Q: What does DFT-PBEsol give for ZnAt2 in I-42d?
A: The static dielectric constant is 8.2.

Q: What does DFT-PBEsol give for AlPS2TeSe in P1?
A: The static dielectric constant is 10.7.

Task: estimate the SG4 result for BiSrAsO6 in P312.
Answer: static dielectric constant 11.8

Task: estimate the r2SCAN+U and HSE06 result for Mn4Be3Ge3O12Se in P-43n.
Answer: static dielectric constant 7.0

Q: What does DFT-PBEsol give for Zn2SrF6 in P-31m (+2% [1-100] uniaxial strain)?
A: The static dielectric constant is 7.9.

Q: What does r2SCAN and HSE06 give for Cu2Nd2O5 in Pbam?
A: The static dielectric constant is 19.8.

Q: What does DFT (r2SCAN) give for ordered Hf0.875Ti0.125O2 in P-4m2?
A: The static dielectric constant is 33.5.

Q: What does r2SCAN+D3(BJ)-ATM give for PdCs2Se2 in Immm?
A: The static dielectric constant is 9.1.

Q: What does r2SCAN+U and HSE06 give for BaFe2P2O8 in P1?
A: The static dielectric constant is 10.0.

Q: What does r2SCAN and r2SCAN+rVV10 give for CaSb2S4 in C2?
A: The static dielectric constant is 31.1.

Task: estimate the DFT (r2SCAN) result for Li2Ti6O13 in C2/m.
Answer: static dielectric constant 29.3

Q: What does DFT (r2SCAN) give for Ra3SiO in Pnma?
A: The static dielectric constant is 34.5.

Task: estimate the DFT (r2SCAN) result for Er2SrO4 in Pnma.
Answer: static dielectric constant 17.4

Task: estimate the DFT (r2SCAN) result for sillimanite (Al2SiO5) in Pnma.
Answer: static dielectric constant 7.0
In the lab, it shows a static permittivity of 4.8 (sillimanite, radio frequency).

Task: estimate the r2SCAN and r2SCAN+rVV10 result for ordered Ga0.75Al0.25Se in P63mc.
Answer: static dielectric constant 8.6

Task: estimate the DFT-PBEsol result for rhombohedral KNbO3 in R3m (+1% biaxial strain in the (0001) plane).
Answer: static dielectric constant 38.2
Measurements on unstrained KNbO3 (Amm2) find a static permittivity of 1000 (single crystal, component paired with r42).